First-principles data

formula  space group  case  method  remark  result  experimental value
C6H6B2O4F2  P-1, no. 2  -  r²SCAN+rVV10  -  electron density of states mass 1.2 m_e; effective density of conduction states at 300 K 3.2e+19 per cm³; distance to the next conduction band 2.08 eV; hole mass 4.2 m_e; hole density of states mass 6.2 m_e; effective density of valence states at 300 K 3.9e+20 per cm³  -
rhodium diarsenide (RhAs2)  P2_1/c, no. 14  -  r2SCAN  -  gap slope with pressure 3.4 meV/GPa; computed gap slope with log volume -0.50 eV; computed least direct gap slope with log volume -0.10 eV; hydrostatic bulk modulus 146 GPa  -
cubic ZnS(110)/Bi2Te3(0001) interface  -  -  r²SCAN+rVV10 with HSE06 band edges  -  valence offset (film less substrate) -1.05 eV; conduction offset (film less substrate) 2.10 eV  -
BiCdS2Br  C2/m  at 300 K  r2SCAN  -  lattice thermal conductivity 0.97 W/(m K); isotopically pure lattice thermal conductivity 0.97 W/(m K); lattice thermal conductivity in 100 nm grains 0.82 W/(m K); lattice thermal diffusivity 0.62 mm²/s; isochoric heat capacity 1.55 MJ/(m³ K); heat capacity weighted anharmonic linewidth percent of frequency 5.8  -
Er3Ga5O12  Ia-3d  -  r2SCAN  -  shear modulus 92.9 GPa; Young's modulus 238 GPa; Poisson ratio 0.28; density 7.62 g/cm³; hydrostatic bulk modulus 183 GPa; universal anisotropy index 0.02  density = 7.49 g/cm³ (garnet)
Pb5ZrTi4O15  Cmm2  Ti on Zr's site, in the growth that favours it most  r²SCAN with HSE06 band edges  further charges may be stable  formation energy with Fermi level at valence band top (charge 0) 0.02 eV; formation energy with Fermi level at valence band top (charge -1) 3.36 eV  -
indium(III) selenide (In2Se3)  Cc, no. 9  -  r2SCAN  -  powder d 55.7 pm/V; largest d with pump and harmonic polarised alike 103 pm/V; Miller ratio 0.257 pm/V  -
ZnMnTeO6  P-31c  -  r²SCAN+U  -  field gradient Vzz (Zn) -0.50 ×10²¹ V/m²; field gradient's asymmetry (Zn) 0.02; quadrupole coupling size (Zn) 1.47 MHz; highest NQR line (Zn) 0.440 MHz; field gradient Vzz (Mn) 0.62 ×10²¹ V/m²; field gradient's asymmetry (Mn) 0.03  -
NiRu3As6P2  P2/m  -  r2SCAN  -  elastic constant (C11) 311 GPa; elastic constant (C12) 123 GPa; elastic constant (C13) 89.6 GPa; elastic constant (C22) 221 GPa; elastic constant (C23) 62.2 GPa; elastic constant (C33) 359 GPa  -
Au6InSb  P4/mmm, no. 123  -  r2SCAN  -  quadrupole coupling size (Sb) 59.6 MHz; highest NQR line (Sb) 17.9 MHz  -
La2Co3Ge  R-3m, no. 166  at the lattice parameters of La2Rh3Ge  HSE06  -  computed band gap 0.0 eV  -
URu2Si2  I4/mmm, no. 139  -  r2SCAN  -  electrons per atom (filled shells, Si 3p) 2.6; band centre from the Fermi level (filled shells, Si 3p) -3.72 eV  -
Cu2In2SnS5  P1, no. 1  -  a switching path  -  ideal switching field 61.8 MV/cm  -
RaSr2P2  P-3m1, no. 164  -  r²SCAN+rVV10  -  electron density of states mass 1.6 m_e; effective density of conduction states at 300 K 4.9e+19 per cm³; distance to the next conduction band 1.21 eV; hole mass 1.4 m_e; hole density of states mass 3.6 m_e; effective density of valence states at 300 K 1.7e+20 per cm³  -
LaNpO2Cl2  P4mm, no. 99  -  r2SCAN  -  energy above hull 33 meV/atom; cohesive energy 6.07 eV/atom; density 6.96 g/cm³; formation energy with spin-orbit coupling -3.264 eV/atom  -
Y3RhSi3  C2/m, no. 12  -  r2SCAN  -  mean Bader basin volume (Y) 16.2 Å³; mean Bader basin volume (Rh) 21.6 Å³; mean Bader basin volume (Si) 23.8 Å³  -